1. NbSi2(10-11)/BeSiN2(010) stack: r2SCAN+rVV10 minimum distance across the interface d_min 1.78 angstrom, interface dipole potential 0.07 eV
2. Bi(01-12)/monoclinic BiVO4(11-1) stack: r2SCAN+rVV10 minimum distance across the interface d_min 2.85 angstrom, interface dipole potential -0.119 eV
3. Li(110)/Ta3Al2C(100) stack, coincidence cell 4: r2SCAN+rVV10 minimum distance across the interface d_min 2.07 angstrom, contact potential difference (CPD) -0.843 eV
4. CoGe(001)/CoAsS(010) stack: r2SCAN+rVV10 minimum distance across the interface d_min 2.16 angstrom
5. Nb3B4(001)/SiS2(110) stack: r2SCAN+rVV10 minimum distance across the interface d_min 2.44 angstrom, interface dipole potential -0.828 eV
6. TbZn(110)/InGaP2(100) [zincblende (110)] stack: r2SCAN+rVV10 minimum distance across the interface d_min 2.69 angstrom, interface dipole potential -0.53 eV
7. Pm-3m CuAu3(100) on I4/mmm Ba4As2O(001): r2SCAN+rVV10 minimum distance across the interface d_min 2.27 angstrom, interface dipole potential 2.02 eV
8. C2/m Ni3Sn4(001) on Fm-3m AgCl(100): r2SCAN+rVV10 minimum distance across the interface d_min 2.37 angstrom, interface dipole potential -0.68 eV